Simulation summary

[r2SCAN+U+rVV10] Tl₃Ni₂MnCl₉ in R3m: ρ = 5.15 g/cc, E_hull (compound itself excluded from the hull) = 10 meV atom⁻¹
[r2SCAN meta-GGA] Sc₄Ru₇SiAs₅ in P4/nmm: ρ = 8.12 g/cc, E_hull (compound itself excluded from the hull) = 29 meV atom⁻¹, cohesive energy = 5.52 eV atom⁻¹, electronic DOS g(E_F) = 0.34 per eV per atom
[DFT (PBE)] KCrP₂S₇ in C2: ρ = 2.27 g/cc, cohesive energy = 3.60 eV atom⁻¹
[r2SCAN meta-GGA] BiAlIrO₆ in P312: ρ = 7.99 g/cc, E_hull (compound itself excluded from the hull) = 23 meV atom⁻¹, cohesive energy = 4.94 eV atom⁻¹